TiSrO3 [R-3c], gap: G0W0, wavelength: 193, thickness: 500 / G0W0 from r2SCAN / calculated band gap by G0W0 to which the spectrum is moved: 3.68 eV; vs measured: TiSrO3 (perovskite): band gap 3.2 eV (indirect, approximate)